DFT results

r2SCAN+rVV10 predicts that Cs2Pm2US6 (C2/m) has a net non-4f magnetic moment of 0.00 μB per formula unit. r²SCAN predicts that Sm3DyHo4 (Pmn21) has a net non-4f magnetic moment of 4.62 μB per formula unit, a non-4f contribution to the magnetisation of 0.20 T and a percentage spin polarisation at E_F without 4f moments of 7.